First-principles data

Rb2LiPa2Se6 (space group C2/m) by r²SCAN+rVV10 → net magnetization 0.09 μB per atom